MS2 run on Al2AsP [P-4m2] finished: volume of the conventional unit cell = 86.79 Å³, number of formula units Z = 1, volume per atom = 21.70 Å³
r2SCAN run on RbYbS2 [P63/mmc] finished: volume of the conventional unit cell = 209.8 Å³, number of formula units Z = 2, volume per atom = 26.22 Å³
SCAN run on potassium triniobate [Cmcm] finished: volume of the conventional unit cell (48 atoms) = 718.6 Å³
r2SCAN run on La2Re3B7 [Pcca] finished: volume of the conventional unit cell = 607.2 Å³, number of atoms in the cell = 48
r2SCAN run on Hf2MoAl [P4/mmm] finished: volume of the conventional unit cell = 74.36 Å³, number of formula units Z = 1
r2SCAN run on Sr2CuRuO6 [Cm] finished: volume of the conventional unit cell = 238.0 Å³, number of formula units Z = 2
optB88-vdW run on AgCu2Al [R-3m] finished: volume of the conventional unit cell (hexagonal axes) = 339.9 Å³, number of formula units Z = 6
r2SCAN run on Mn5Co6Ge [P-3m1] finished: volume of the conventional unit cell (12 atoms) = 137.6 Å³
r2SCAN run on MgYAlGe2 [P3m1] finished: volume of the conventional unit cell = 108.8 Å³, number of atoms in the cell = 5
vdW-DF-cx run on KLiPtSe3 [C2/m] finished: volume of the conventional unit cell (Z = 4) = 631.0 Å³
GFN1-xTB (tight binding) run on ordered Zr0.25Ti0.75N [Imma] finished: volume of the conventional unit cell = 302.5 Å³, number of atoms in the cell = 32
rVV10 run on FeTaSe3 [P21/m] (remark: not the ground state) finished: volume of the conventional unit cell (Z = 2) = 214.9 Å³, volume per atom = 21.49 Å³
r2SCAN run on La2TaON3 [Immm] finished: volume of the conventional unit cell (Z = 2) = 207.9 Å³
PBE run on D1a MoNi4 finished: volume of the conventional unit cell = 116.9 Å³, number of formula units Z = 2, volume per atom = 11.69 Å³
r2SCAN run on Ti6Ir7Al16 [Fm-3m] finished: volume of the conventional unit cell = 1762 Å³, number of atoms in the cell = 116
SG4 run on Mg5Zr4 [I4/mmm] finished: volume of the conventional unit cell (Z = 2) = 401.2 Å³
PBEsol run on Rb2NiBrCl2I [Amm2] finished: volume of the conventional unit cell (Z = 2) = 476.0 Å³
r²SCAN+rVV10 run on PdTeO3 [P21/m] finished: volume of the conventional unit cell (Z = 2) = 151.3 Å³, volume per atom = 15.13 Å³
PBE+U run on CdCr2As2O10 [Fddd] finished: volume of the conventional unit cell = 1457 Å³, number of atoms in the cell = 120, volume per atom = 12.14 Å³
r²SCAN+rVV10 run on C6H6MnO6S [Pnma] finished: volume of the conventional unit cell = 864.8 Å³, number of atoms in the cell = 80
r²SCAN+rVV10 run on In8As7P [F-43m] finished: volume of the conventional unit cell = 1777 Å³, number of formula units Z = 4
MEAM (force field) run on MnCoNi6 [P4/mmm] finished: volume of the conventional unit cell = 89.10 Å³, number of formula units Z = 1, volume per atom = 11.14 Å³
MACE-MPA-0 (machine-learned potential) run on Li2TaNbO6 [C2/m] finished: volume of the conventional unit cell (40 atoms) = 504.2 Å³, volume per atom = 12.60 Å³
r2SCAN run on LiCu3Zn2 [P-3m1] finished: volume of the conventional unit cell (6 atoms) = 73.56 Å³